Calculated properties

| crystal | symmetry | theory | remark | result |
|---|---|---|---|---|
| Cu2O | Cmcm | BEEF-vdW | - | unit cell volume (12 atoms) 173.6 Å³ |
| CdZnSSe | P3m1 | Stillinger-Weber (force field) | - | volume of the unit cell 94.40 Å³; number of formula units Z 1; volume per atom 23.60 Å³ |
| SnIn5Sb3Te | #1 | r²SCAN | - | unit cell volume (Z = 1) 358.1 Å³ |
| Pt2GeSi | P4/nmm | mBEEF | - | conventional cell volume 118.0 Å³; number of formula units Z 2 |
| HfCo2 | Fd-3m | DFT-LDA | - | unit-cell volume (24 atoms) 299.8 Å³ |
| Mn-Ir compound Mn7Ir6 | #139 | r²SCAN | - | volume of the unit cell (26 atoms) 355.4 Å³; volume per atom 13.67 Å³ |
| CdBe3SeTe3 | #160 | GGA-PBEsol | - | unit cell volume (hexagonal axes, Z = 3) 561.3 Å³ |
| Zn3S2Se | #119 | PBE+D3(BJ) | - | volume of the conventional unit cell (12 atoms) 247.4 Å³ |
| Ba2ZrTiO6 (barium zirconium titanium oxide) | #225 | OFR2 | - | volume of the conventional unit cell (40 atoms) 542.2 Å³ |
| PbIn2ZrO6 | R32 | MACE-MPA-0 (machine-learned potential) | - | volume of the conventional unit cell (hexagonal axes) 418.8 Å³; number of atoms in the cell 30 |
| BiH3 (bismuth hydride) | #40 | DFT-LDA | doubtful: it relaxed to a cell whose proportions differ from the given one's by over 8% | volume of the conventional unit cell 250.7 Å³; number of formula units Z 4 |
| Ta-Au compound Ta3Au | #123 | r²SCAN | - | cell volume V (4 atoms) 71.17 Å³; volume per atom 17.79 Å³ |